1. HfTa3C4 (Pm-3m): r²SCAN, intrinsic part, bands filled at 300 K spin Hall conductivity (r2SCAN) -272 ħ/e S/cm, unconventional spin Hall conductivity (r²SCAN, spin polarisation along the spin flow) 0 ħ/e S/cm